Simulation summary

LuGaGe in Cmcm
functional: r2SCAN meta-GGA
unit cell volume: 233.4 Å³
number of formula units Z: 4

Zr5AlSn3 in P63/mcm
functional: PET-MAD-S 1.6 (machine-learned potential)
unit cell volume (Z = 2): 387.6 Å³

CaAg2Sn in Fm-3m, cubic
functional: r2SCAN meta-GGA
unit cell volume (Z = 4): 343.8 Å³

TaNbO5 in P21/m
functional: DFT (PBEsol)
unit cell volume: 192.9 Å³
number of atoms in the cell: 14

CrO2 in C2/m, monoclinic
functional: r2SCAN meta-GGA
unit cell volume (Z = 10): 291.3 Å³

InAl4N5 in R-3m, rhombohedral
functional: PET-MAD-S 1.6+D3(BJ) (machine-learned potential)
unit cell volume (hexagonal axes): 270.4 Å³
number of atoms in the cell: 30

Ag4SO in P-43m, cubic
functional: DFT-LDA
unit cell volume: 122.2 Å³
number of atoms in the cell: 6

MnVP2 in Pmn21, orthorhombic
functional: PET-MAD-S 1.6 (machine-learned potential)
unit cell volume (Z = 2): 97.50 Å³

CsTiBr3 in P63/mmc, hexagonal
functional: DFT (PBEsol)
unit cell volume (Z = 2): 298.4 Å³

TbErAg2S4 in Cmm2, orthorhombic
functional: r2SCAN meta-GGA
unit cell volume (Z = 2): 346.9 Å³

YGe3 in Cmcm, orthorhombic
functional: HISS
unit cell volume: 325.9 Å³
number of atoms in the cell: 16

InGaTe2 in I222, orthorhombic
functional: RPBE
unit cell volume (16 atoms): 532.0 Å³

Rb2LiCrBr6 in P-3m1, trigonal
functional: DFT (PBEsol)
unit cell volume (Z = 1): 291.4 Å³
volume per atom: 29.14 Å³

TiNb5Ga2C2 in Amm2, orthorhombic
functional: DFT (PBEsol)
unit cell volume: 288.9 Å³
number of atoms in the cell: 20

Li2Ta4O11 in R-3c
functional: r2SCAN meta-GGA
unit cell volume (hexagonal axes): 1225 Å³
number of atoms in the cell: 102

BaPdNiAl in R3m, rhombohedral
functional: r2SCAN meta-GGA
unit cell volume (hexagonal axes): 272.0 Å³
number of formula units Z: 3

NaLi2Cu3Cl6 in P31m
functional: DFT (PBE)
unit cell volume: 258.6 Å³
number of formula units Z: 1

SrInCl3 in Cmc21, orthorhombic
functional: r2SCAN+rVV10
unit cell volume: 603.8 Å³
number of atoms in the cell: 20

AgCd2AlS4 in Pmn21
functional: HSE06 hybrid DFT
unit cell volume (16 atoms): 375.5 Å³
volume per atom: 23.47 Å³

ZrTi2N3 in P-3m1, trigonal
functional: PET-OMat-S (machine-learned potential)
unit cell volume (Z = 1): 62.79 Å³

Ca2CuN2 in C2/m
functional: r2SCAN meta-GGA
unit cell volume (20 atoms): 312.3 Å³

Sr3Ti2SnO9 in P4/mmm, tetragonal
functional: DFT (PBEsol)
unit cell volume: 185.6 Å³
number of formula units Z: 1

4Hc-TaSe2
functional: r2SCAN+rVV10
unit cell volume (Z = 4): 267.6 Å³

InAu2N in P4/mmm
functional: DFT-LDA
unit cell volume: 86.14 Å³
number of atoms in the cell: 4